Simulation summary

formula	symmetry	functional	r2SCAN work of adhesion to Mg(0001) [J m⁻²]	γ_int with Mg(0001) (r2SCAN) [J m⁻²]	adhesion-to-cohesion ratio for contact with magnesium (0001) at the r²SCAN level
DyCu2Al5	Immm	r2SCAN	1.28	0.37	1.046